DFT results

formula, symmetry, case, method, result, experimental value
Mg2CdS3 (magnesium cadmium sulfide), "Fdd2, no. 43", -, DFT (r2SCAN), mh* (Fröhlich model) 1.6 m_e; electron effective mass in the Fröhlich model 0.26 m_e, -
VRh3Ga2 intermetallic, "P4/mmm, no. 123", -, DFT (r2SCAN), DOS at EF 0.36 per eV per atom, -
PdIn5 intermetallic, "P4/mmm, no. 123", -, PET-OMat-S (machine-learned potential), lowest q = 0 optical phonon frequency ν_opt (minus sign if imaginary) 51.87 cm-1, -
Mo2IrNi, P4/mmm, -, DFT (r2SCAN), crystal density 13.21 g/cm^3; nearest-neighbor distance averaged over all atoms 2.667 Å; lattice parameter a 3.772 Å; c 3.914 Å; mean distance between the iridium site and the 12 closest atoms 2.701 Å, -
Mg3NiRh2Zn3 intermetallic, "P-62m, no. 189", -, DFT (r2SCAN), shear modulus 35.9 GPa; elastic modulus (E) 96.8 GPa; Poisson's ratio 0.35; crystal density 6.65 g/cm^3; bulk modulus (K) 103 GPa; universal anisotropy factor AU 0.22, -
CoGe2 (cobalt germanide), "C2/m, no. 12", -, DFT (r2SCAN), mean Bader atomic volume of cobalt 11.9 Å^3; mean Bader atomic volume of germanium 15.4 Å^3, -
Tl3IBr2, "Immm, no. 71", -, r2SCAN+rVV10, cell volume per atom 38.0 Å³/atom, -
BaVOF4, "Fdd2, no. 43", -, r2SCAN+U, conduction-band effective mass 23.00 m_e, -
IrAgCu2 intermetallic, "P4/mmm, no. 123", at 5 GPa, hybrid DFT (HSE06), lowest q = 0 optical phonon frequency ν_opt (minus sign if imaginary) 89.19 cm-1, -
ordered W0.5Mo0.5Rh, "I4/mmm, no. 139", -, DFT (r2SCAN), bulk modulus B0 304 GPa, -
Pb2Ti3O8 (lead titanium oxide), "C2/m, no. 12", "migration of the Pb interstitial, ion charge: 2, path: the easiest", HSE06 on a learned potential's paths, Em 0.35 eV, -
Zn3Al2O6, R3m, -, DFT (r2SCAN), harmonic average of the effective mass of holes over crystal directions 1.383 m_e, -
ScNi4Au, F-43m, -, LDA (VWN), "near-Fermi-level density of states (DOS, window half-width ≈ 0.4 eV) 1.158 states/eV per atom", -
InTeI, "P3m1, no. 156", -, r2SCAN+rVV10, crystal density 5.16 g/cm^3; energy above the lowest-energy combination of other phases 23 meV atom⁻¹; cohesive energy Ec 2.71 eV per atom, "InTeI (monoclinic, P21/c): density 5.07 g/cm³ (experimental density, not X-ray)"
scheelite-type ScVO4, -, "(101) face, 13.2 Å film", DFT (r2SCAN), surface electron affinity (EA) 3.88 eV, -
CaAuF5 (calcium gold fluoride), "P-1, no. 2", -, DFT (r2SCAN), C24 -6.0 GPa; C25 1.0 GPa; C26 0.1 GPa; C34 1.3 GPa; C35 -10.9 GPa; C36 -0.9 GPa, -